Simulation summary

* Sc2HfNiCu2Al3 (Amm2): r2SCAN+rVV10 volume of the conventional unit cell (18 atoms) 287.2 Å³
* orthorhombic Y3Mg2RhIr2Sn (No. 38): r²SCAN volume of the conventional unit cell (Z = 2) 373.9 Å³
* tetragonal CeCuOSe (No. 129): LDA volume of the conventional unit cell (8 atoms) 128.8 Å³
* IrO2 (Pa-3): r²SCAN volume of the conventional unit cell (12 atoms) 116.3 Å³
* ZnWN2 (P63mc): r²SCAN volume of the conventional unit cell (Z = 2) 84.00 Å³
* Ba2AgGaSe5 (Cmc21): r2SCAN+rVV10 volume of the conventional unit cell (Z = 4) 999.4 Å³
* hexagonal LaPt4Ga6 (No. 187): r²SCAN volume of the conventional unit cell (Z = 1) 190.2 Å³
* tetragonal Ge4SSe2Te (No. 99): GGA-PBEsol volume of the conventional unit cell 179.6 Å³, number of formula units Z 1, volume per atom 22.45 Å³
* monoclinic Mg2CdZnTe4 (No. 8): HSE06 volume of the conventional unit cell 526.2 Å³, number of formula units Z 2
* monoclinic Cs3Ru4P5 (No. 12): r²SCAN volume of the conventional unit cell 590.2 Å³, number of formula units Z 2
* rhombohedral Nd2Mn4Ni13 (No. 160): GGA-PBE volume of the conventional unit cell (hexagonal axes) 762.1 Å³, number of atoms in the cell 57
* monoclinic RuPd3Si2Ge2 (No. 6): vdW-DF-cx volume of the conventional unit cell 121.0 Å³, number of atoms in the cell 8, volume per atom 15.12 Å³
* rhombohedral FeBS3 (No. 167): GGA-PBE volume of the conventional unit cell (hexagonal axes) 418.0 Å³, number of formula units Z 6
* hexagonal TaNbN2 (No. 174): PET-OMAD-S (machine-learned potential) volume of the conventional unit cell 135.5 Å³, number of formula units Z 3, volume per atom 11.29 Å³
* alpha-Ti (No. 194): revTPSS volume of the conventional unit cell (2 atoms) 33.88 Å³, volume per atom 16.94 Å³
* trigonal Mg3CdZn2Te6 (No. 156): MACE-MPA-0+D3(BJ) (machine-learned potential) volume of the conventional unit cell 383.6 Å³, number of formula units Z 1, volume per atom 31.96 Å³
* Sc4Mg3Ag3 (P21/m): r²SCAN volume of the conventional unit cell (20 atoms) 415.2 Å³
* monoclinic Sc3In2N5 (No. 12): PET-MAD-S 1.6 (machine-learned potential) volume of the conventional unit cell 236.4 Å³, number of formula units Z 2, volume per atom 11.82 Å³
* cubic TiSiO4 (No. 216): LDA volume of the conventional unit cell 487.3 Å³, number of formula units Z 4
* MAX-phase V2GeC: r2SCAN-L volume of the conventional unit cell 94.80 Å³, number of atoms in the cell 8
* Cs2ThBr6 (P-3m1): GGA-PBEsol volume of the conventional unit cell 339.3 Å³, number of atoms in the cell 9, volume per atom 37.70 Å³
* trigonal TaNbN (No. 156): SevenNet-0 (machine-learned potential) volume of the conventional unit cell 41.23 Å³, number of formula units Z 1, volume per atom 13.74 Å³
* cubic SrPdF6 (No. 225): r²SCAN volume of the conventional unit cell 638.2 Å³, number of formula units Z 4
* monoclinic In3Ga3Se2Te4 (No. 8): PET-OMat-S+D3(BJ) (machine-learned potential) volume of the conventional unit cell (24 atoms) 747.7 Å³, volume per atom 31.15 Å³
* rhombohedral CaBi2GaO6 (No. 146): r²SCAN volume of the conventional unit cell (hexagonal axes, Z = 3) 412.2 Å³, volume per atom 13.74 Å³
* monoclinic MnFeOsIr (No. 11): r²SCAN volume of the conventional unit cell 211.5 Å³, number of formula units Z 4
* tetragonal SrMo2SiGeC (No. 99): BEEF-vdW volume of the conventional unit cell (6 atoms) 102.6 Å³
* triclinic C20H12N2O2 (No. 2): r2SCAN+rVV10 volume of the conventional unit cell (36 atoms) 330.8 Å³
* orthorhombic InAlPAs (No. 25): GGA-PBEsol volume of the conventional unit cell 192.1 Å³, number of formula units Z 2
* trigonal Ga3AlP2N2 (No. 156): GGA-PBEsol volume of the conventional unit cell (8 atoms) 124.3 Å³
* CaMgCr4O8 (Pmmn): PBE+U volume of the conventional unit cell 326.2 Å³, number of formula units Z 2
* tetragonal Cs2Ba3Mo3Re2O20 (No. 88): r²SCAN volume of the conventional unit cell (120 atoms) 2192 Å³, volume per atom 18.27 Å³